| Crystal | Space group | Case | Functional | Remark | Result |
|---|---|---|---|---|---|
| Pd2AgZn2 | P4/mbm | - | r2SCAN | - | density of states at the Fermi energy 0.26 per eV per atom |
| Tutton's salt Rb₂Fe(SO₄)₂·6H₂O | - | - | r2SCAN+U | - | Weiss temperature 0.046 K |
| glassy O₆₂.₅Al₂₅Hf₁₂.₅ | - | Al on the Hf site, site-mean value, Fermi energy at the valence band edge, chemical potentials from face-centered cubic aluminum and hexagonal close-packed hafnium | r2SCAN | the same calculation in HSE06 failed its lab check; a learned potential made the glass | formation energy in charge state 0 4.07 eV; formation energy in charge state -1 4.60 eV |
| monoclinic AlN₃SiSr | P2₁, No. 4 | - | r2SCAN | signs depend on the cell's orientation | second-order NLO tensor element d22 -4.56 pm/V; second-order NLO tensor element d16 1.99 pm/V; second-order NLO tensor element d23 1.46 pm/V; second-order NLO tensor element d14 0.09 pm/V |